First-principles data

At the r2SCAN+rVV10 shifted to the HSE06 gap level, monoclinic C$_{10}$H$_{14}$CuIS$_2$ (C2/m) shows a refractive index at long wavelengths of 1.83, an electronic permittivity of 3.35, a refractive index at 589 nm of 1.88, a birefringence at long wavelengths of 0.158, a birefringence at 589 nm of 0.187 and a Abbe number of 21.
According to PET-MAD-S 1.6 (machine-learned potential), rhombohedral Sc$_4$AgCu$_2$Ga (R$\bar{3}$m) has a shear modulus (Hill average) of 42.06 GPa, a Young's modulus (Hill average) of 108.0 GPa, an elastic constant C11 of 150.1 GPa, an elastic constant C12 of 54.69 GPa, an elastic constant C13 of 45.66 GPa and an elastic constant C33 of 156.7 GPa.
At the r2SCAN level, tetragonal Hf$_5$Ru$_6$Ga$_2$ (I4/mmm) shows a shear modulus of 112 GPa and a Young's modulus of 284 GPa.
According to r2SCAN+rVV10, the 193Ir Mössbauer spectrum of IrBi2 (P21/c) has an isomer shift against Ir metal (Ir) of -0.71 mm/s.
At the r2SCAN level, monoclinic Sr$_2$Al$_2$GeO$_7$ (P2$_1$) shows a largest Pockels coefficient of 0.60 pm/V, a largest n3r of 2.96 pm/V and a largest n3r over the permittivity along the field of 0.38 pm/V.
According to r2SCAN+rVV10, a film of tetragonal Fe$_2$B(101) on rhombohedral MgCN$_2$(01$\bar{1}$2) has a shortest distance across of 2.06 Å and an interface dipole of 1.21 eV.
At the optB88-vdW level, trigonal ordered Cd$_{0.5}$Hg$_{0.5}$Se (P3m1) shows a lowest optical phonon at the zone centre (negative if imaginary) of 20.08 cm⁻¹.
According to r2SCAN, orthorhombic Ti$_3$Nb$_2$Sn (Cmmm) has a mean Bader charge (Ti) of 0.85 e, a mean Bader charge (Nb) of -0.63 e and a mean Bader charge (Sn) of -1.29 e.
According to r2SCAN with HSE06 band edges, the $\mathrm{Al_{Mg}}$ defect in orthorhombic MgCuP (Pnma) (remark: further charges may be stable) has a transition level above valence band (+1/0) of 0.48 eV and a transition level below conduction band (+1/0) of 0.01 eV.
According to r2SCAN+rVV10, triclinic Rb$_2$Ag$_2$ZrSe$_3$S (P1) has a calculated least direct gap of 2.45 eV.
At the r2SCAN level, Ca3UO6 (P21/c) shows a field gradient Vzz (U) of 20.4 ×10²¹ V/m² and a field gradient's asymmetry (U) of 0.53.
According to r2SCAN+rVV10, rhombohedral CaCd$_2$Cl$_6$ (R3) has an energy above hull of 43 meV/atom, a cohesive energy of 3.26 eV/atom and a density of 3.42 g/cm³.